Computed values

[PET-OMat-S (machine-learned potential)] Zr4Ni5Ag3Sn4 intermetallic in P-43m: volume of the unit cell = 275.9 Å³, number of formula units Z = 1, volume per atom = 17.25 Å³
[PBEsol] La6Ag2SiGeS14 in P3: volume of the unit cell = 533.2 Å³, number of formula units Z = 1
[r2SCAN] titanium tantalum platinum nitride (Ti2TaPtN) in P4/mmm: volume of the unit cell (5 atoms) = 69.95 Å³
[BEEF-vdW] Au2SnSb in R-3m: volume of the unit cell (hexagonal axes) = 297.0 Å³, number of atoms in the cell = 12
[r2SCAN] calcium samarium aluminum oxide (CaSmAlO4) in I4mm: volume of the unit cell = 160.9 Å³, number of atoms in the cell = 14
[r2SCAN] hafnium tungsten oxide (HfW2O6) in P2_1/c: volume of the unit cell = 820.8 Å³, number of formula units Z = 8, volume per atom = 11.40 Å³
[MS2] CuBaAs in P-6m2: volume of the unit cell = 74.03 Å³, number of formula units Z = 1
[GFN1-xTB (tight binding)] Ga5P2As3 in R3m: volume of the unit cell (hexagonal axes) = 700.6 Å³, number of atoms in the cell = 30
[r2SCAN] thulium platinum phosphide (TmPtP) in P-6m2: volume of the unit cell (Z = 1) = 55.05 Å³
[PBEsol] PtAu2 intermetallic in P-3m1: volume of the unit cell = 48.78 Å³, number of formula units Z = 1, volume per atom = 16.26 Å³
[PBEsol+D3(BJ)] cesium silver arsenide (Cs5AgAs2) in R-3m: volume of the unit cell (hexagonal axes, Z = 3) = 863.0 Å³
[OFR2] BaAgPO4 in I-4: volume of the unit cell (14 atoms) = 258.0 Å³
[SevenNet-0 (machine-learned potential)] hafnium tungsten molybdenum nitride (HfW3Mo2N6) in C2/m: volume of the unit cell (24 atoms) = 250.1 Å³, volume per atom = 10.42 Å³
[r2SCAN+U+rVV10] CaCo4(TeO3)4Cl2 in C2/c: volume of the unit cell = 1428 Å³, number of formula units Z = 4
[revPBE] barium lead titanium oxide (BaPb2Ti3O9) in Cmmm: volume of the unit cell (30 atoms) = 388.0 Å³, volume per atom = 12.93 Å³
[PBE] Mg18FeCo4Ni3 intermetallic in Cm: volume of the unit cell (Z = 2) = 923.0 Å³